Computed values

formula	space group	case	theory	result
K4P2S6	#12	temperature: 300	GGA-PBEsol	lattice thermal conductivity in its best direction at 300 K by the Boltzmann equation in PBEsol 0.87 W/(m K); lattice thermal conductivity in its worst direction at 300 K by the Boltzmann equation in PBEsol 0.65 W/(m K); ratio of the best direction's lattice thermal conductivity to the worst's at 300 K by the Boltzmann equation in PBEsol 1.34; mean lattice thermal conductivity with one isotope of each element at 300 K by the Boltzmann equation in PBEsol 0.80 W/(m K); mean width of the phonons, as a share of their frequency, at 300 K by the Boltzmann equation in PBEsol 4.7 %; free path beyond which half of the heat is carried at 300 K by the Boltzmann equation in PBEsol 7.2 nm
Tl4Al3Ge3O12Cl	P-43n	temperature: 300	GGA-PBEsol	lattice thermal conductivity in its best direction at 300 K by the Boltzmann equation in PBEsol 0.87 W/(m K); mean lattice thermal conductivity with one isotope of each element at 300 K by the Boltzmann equation in PBEsol 0.87 W/(m K); share of the heat-carrying phonons' scattering that is by four-phonon collisions at 300 K by the Boltzmann equation in PBEsol 14 %; free path beyond which half of the heat is carried at 300 K by the Boltzmann equation in PBEsol 12.6 nm
Li4MgWN4	#59	temperature: 300	GGA-PBEsol	lattice thermal conductivity in its best direction at 300 K by the Boltzmann equation in PBEsol 11.32 W/(m K); mean lattice thermal conductivity with one isotope of each element at 300 K by the Boltzmann equation in PBEsol 9.88 W/(m K); share of the heat-carrying phonons' scattering that is by four-phonon collisions at 300 K by the Boltzmann equation in PBEsol 3 %; free path beyond which half of the heat is carried at 300 K by the Boltzmann equation in PBEsol 62.0 nm; lattice thermal conductivity along a at 300 K by the Boltzmann equation in PBEsol 10.48 W/(m K); lattice thermal conductivity along b at 300 K by the Boltzmann equation in PBEsol 11.32 W/(m K)
RbRhO2	#166	temperature: 300	GGA-PBEsol	lattice thermal conductivity in its best direction at 300 K by the Boltzmann equation in PBEsol 33.48 W/(m K); lattice thermal conductivity in PBEsol at 300 K in the worst direction 8.02 W/(m K); ratio of the lattice thermal conductivity in PBEsol at 300 K in the best direction to that in the worst 4.2; mean lattice thermal conductivity with one isotope of each element at 300 K by the Boltzmann equation in PBEsol 25.44 W/(m K); mean width of the phonons, as a share of their frequency, at 300 K by the Boltzmann equation in PBEsol 0.8 %; free path beyond which half of the heat is carried at 300 K by the Boltzmann equation in PBEsol 33.2 nm